Simulation summary

r2SCAN gives tetragonal La$_2$MoO$_6$ (space group I-42m, no. 121) a percent change in lattice parameter a per 1% change in volume of 0.42 and a percent c-axis strain at 1% volumetric strain of 0.16. r2SCAN gives HfZrO4 (space group P-1) a percent change in lattice parameter a per 1% change in volume of 0.42, an axial strain ε$_b$ (%) at a volume strain of 1% of 0.06 and a percent c-axis strain at 1% volumetric strain of 0.56. r2SCAN+rVV10 gives tetragonal Ba$_5$Sb$_3$F (space group I4/mcm, no. 140) a percent change in lattice parameter a per 1% change in volume of 0.31 and a percent c-axis strain at 1% volumetric strain of 0.37. r2SCAN predicts that orthorhombic MgTe$_2$O$_5$ (space group Pbcn, no. 60) has a percent change in lattice parameter a per 1% change in volume of 0.31, an axial strain ε$_b$ (%) at a volume strain of 1% of 0.33 and a percent c-axis strain at 1% volumetric strain of 0.36. r2SCAN+U predicts that orthorhombic VWO$_4$ (space group Cmmm, no. 65) has a percent change in lattice parameter a per 1% change in volume of 0.37, an axial strain ε$_b$ (%) at a volume strain of 1% of 0.42 and a percent c-axis strain at 1% volumetric strain of 0.22. r2SCAN predicts that D022 TaNi3 (space group I4/mmm) has a percent change in lattice parameter a per 1% change in volume of 0.33 and a percent c-axis strain at 1% volumetric strain of 0.34. r2SCAN predicts that tetragonal Pt$_5$ZnP (space group P4/mmm, no. 123) has a percent change in lattice parameter a per 1% change in volume of 0.32 and a percent c-axis strain at 1% volumetric strain of 0.37. r2SCAN gives tetragonal Ba$_2$Cu$_2$TeSF$_2$ (space group P4mm, no. 99) a percent change in lattice parameter a per 1% change in volume of 0.28 and a percent c-axis strain at 1% volumetric strain of 0.43. r2SCAN+U predicts that monoclinic Sr$_2$Co(BO$_3$)$_2$ (space group C2/m, no. 12) has a percent change in lattice parameter a per 1% change in volume of 0.28, an axial strain ε$_b$ (%) at a volume strain of 1% of 0.17 and a percent c-axis strain at 1% volumetric strain of 0.51. r2SCAN predicts that orthorhombic Sr$_2$SnO$_4$ (space group Cmce, no. 64) has a percent change in lattice parameter a per 1% change in volume of 0.39, an axial strain ε$_b$ (%) at a volume strain of 1% of 0.26 and a percent c-axis strain at 1% volumetric strain of 0.35. r2SCAN gives D019 Fe3Sn (space group P63/mmc) a percent change in lattice parameter a per 1% change in volume of 0.37 and a percent c-axis strain at 1% volumetric strain of 0.26. r2SCAN predicts that Al2AsP (space group I-42d) has a percent change in lattice parameter a per 1% change in volume of 0.34 and a percent c-axis strain at 1% volumetric strain of 0.33.